compound; symmetry; functional; bulk modulus B_0 [GPa]
MgBeZn2O4; P3m1; PBEsol; 145
Ti2Ni3Si; P6_3/mmc; r2SCAN; 198
post-perovskite NaIrO3; -; r2SCAN; 112
Ti4GaN2; Cmcm; r2SCAN; 195
La10Sn3As3; P-62m; r2SCAN; 55
SrMg2Cd3; P6/mmm; r2SCAN; 42
MoMnP; Pnma; r2SCAN; 200
HfNbC; R3m; PBEsol; 183
AsSeBr; P6_3mc; rev-vdW-DF2; 28
ZrPt7; Fm-3m; PBEsol; 264
Ba2Ag2Se3; C2/m; SevenNet-0 (machine-learned potential); 37
Y2ZnAl; P4/mmm; PET-OMat-S (machine-learned potential); 60
2-manganese tetraphosphide; -; r2SCAN+rVV10; 148
La3In; P63/mmc; r2SCAN; 37
FeBe12; I4/mmm; r2SCAN; 120
BaNb4O5F; P4/mmm; r2SCAN; 180
Fe2Rh3Si; R-3m; r2SCAN; 212
Rh4Zn3Ge; P4/mmm; r2SCAN; 205
PtAgCu2Al6; P3m1; PET-OMat-S (machine-learned potential); 108
Sr4Ti3TaO12; Im-3m; r2SCAN; 188
Ca3YTe4; Cmmm; r2SCAN+rVV10; 48
MgCdSe2; Pmc21; r2SCAN+rVV10; 52
Mg8In2Ga; C2/m; r2SCAN; 45
Sr2Ir4Ge3As; P-4m2; r2SCAN; 138